{"compound": "RbBeAsO4", "space_group": "Pna21", "method": "r2SCAN", "distance to the next valence band [eV]": 0.07}
{"compound": "trigonal RbLiTiCl6", "space_group": "No. 149", "method": "r2SCAN+rVV10", "distance to the next valence band [eV]": 0.00}
{"compound": "Cs2CaGeI6", "space_group": "P4/mmm", "method": "r2SCAN+rVV10", "distance to the next valence band [eV]": 0.65}
{"compound": "RbYBe2Cl8", "space_group": "R-3", "method": "r2SCAN+rVV10", "distance to the next valence band [eV]": 0.12}
{"compound": "trigonal RbNdCr2O8", "space_group": "No. 164", "method": "r2SCAN", "distance to the next valence band [eV]": 0.02}
{"compound": "C8H17N3O4S2", "space_group": "P21", "method": "r2SCAN+rVV10", "distance to the next valence band [eV]": 0.00}
{"compound": "monoclinic PON9", "space_group": "No. 14", "method": "r2SCAN+rVV10", "distance to the next valence band [eV]": 0.00}
{"compound": "monoclinic K2Co2PtO6", "space_group": "No. 12", "method": "r2SCAN+U", "distance to the next valence band [eV]": 0.11}
{"compound": "NaVTeO5", "space_group": "P21/c", "method": "r2SCAN", "distance to the next valence band [eV]": 0.00}
{"compound": "orthorhombic Rb3ZnBr5", "space_group": "No. 62", "method": "r2SCAN+rVV10", "distance to the next valence band [eV]": 0.00}
{"compound": "tetragonal CaZnSbF", "space_group": "No. 129", "method": "r2SCAN", "distance to the next valence band [eV]": 0.00}
{"compound": "C5H9ClN6O2", "space_group": "P21", "method": "r2SCAN+rVV10", "distance to the next valence band [eV]": 0.00}